## Al<sub>2</sub>TaRu<sub>3</sub> (P4/mmm)
r2SCAN results
unit cell volume (Z = 1): 85.02 Å³

## HfSn<sub>2</sub>O<sub>6</sub> (Cm)
r2SCAN results
conventional cell volume (18 atoms): 234.7 Å³
volume per atom: 13.04 Å³

## Ca<sub>4</sub>MnFe<sub>3</sub>O<sub>10</sub> (P2<sub>1</sub>/c)
r2SCAN+U results
volume of the conventional unit cell (36 atoms): 445.7 Å³

## Ag<sub>3</sub>AuS<sub>6</sub> (P1)
r2SCAN results
unit-cell volume: 208.7 Å³
number of atoms in the cell: 10

## Ta2Ni4Al3Ge3 (I4/mmm)
PBEsol results
volume of the conventional unit cell: 319.2 Å³
number of formula units Z: 2
volume per atom: 13.30 Å³

## Li<sub>2</sub>Tl<sub>2</sub>STe<sub>3</sub> (C2)
PBEsol results
unit cell volume: 486.6 Å³
number of atoms in the cell: 16
volume per atom: 30.41 Å³

## RbY<sub>2</sub>TlS<sub>4</sub> (P-6m2)
PBEsol results
cell volume V: 205.5 Å³
number of formula units Z: 1

## B3 ZnO
Tersoff (force field) results
unit cell volume: 94.33 Å³
number of atoms in the cell: 8

## Tl<sub>3</sub>Al<sub>3</sub>P<sub>3</sub>SbAs<sub>2</sub> (P31m)
PET-OMat-S+D3(BJ) (machine-learned potential) results
volume of the unit cell (12 atoms): 311.5 Å³

## ZnSe (R3m)
PBEsol results
cell volume V (hexagonal axes): 402.5 Å³
number of formula units Z: 9

## NbRh<sub>5</sub>Si (P4/mmm)
r2SCAN results
cell volume: 101.2 Å³
number of atoms in the cell: 7

## CoNiCu (I4mm)
PBEsol results
unit cell volume (Z = 2): 64.25 Å³